Simulation summary

| Compound | Symmetry | Method | Net moment [μB per formula unit] |
|---|---|---|---|
| Al1 Cr1 Ru1 Ti1 | F4̄3m, no. 216 | r2SCAN | 3.0 |